hexagonal MgZnO2 [P6_3mc, #186], external pressure of 3 GPa | PBEsol on HSE06 bands+SOC | direction-averaged μe at 300 K 231.3 cm²/(V s) | μe in the basal plane at 300 K 251.4 cm²/(V s) | c-axis electron mobility at 300 K 190.9 cm²/(V s)
wurtzite magnesium telluride, +3% equibiaxial strain in (0001) | PBEsol on HSE06 bands+SOC | direction-averaged μe at 300 K 374.5 cm²/(V s) | μn (∥ strain plane, avg., 300 K) 383.1 cm²/(V s) | 300 K electron mobility, perpendicular to the plane of strain 357.1 cm²/(V s) | hole mobility at 300 K averaged over x, y and z 52.56 cm²/(V s) | average hole mobility in the strained plane at 300 K 31.97 cm²/(V s) | μp normal to the strained plane at 300 K 93.73 cm²/(V s)
cubic CsPd2H [Fd-3m, #227] | PBEsol on HSE06 bands+SOC (remark: doubtful) | direction-averaged μe at 300 K 23.96 cm²/(V s)
hexagonal KAlSi [P-6m2, #187] | PBEsol on HSE06 bands+SOC | direction-averaged μe at 300 K 221.3 cm²/(V s) | μe in the basal plane at 300 K 276.1 cm²/(V s) | c-axis electron mobility at 300 K 111.6 cm²/(V s) | hole mobility at 300 K averaged over x, y and z 154.6 cm²/(V s) | basal-plane hole mobility at 300 K 203.7 cm²/(V s) | out-of-plane (c-axis) hole mobility at 300 K 56.34 cm²/(V s)
rhombohedral B2AsSb [R3m, #160], +0.8% equibiaxial strain in (0001) | PBEsol on HSE06 bands+SOC | direction-averaged μe at 300 K 617.0 cm²/(V s) | μn (∥ strain plane, avg., 300 K) 646.4 cm²/(V s) | 300 K electron mobility, perpendicular to the plane of strain 558.3 cm²/(V s) | average hole mobility in the strained plane at 300 K 4363 cm²/(V s)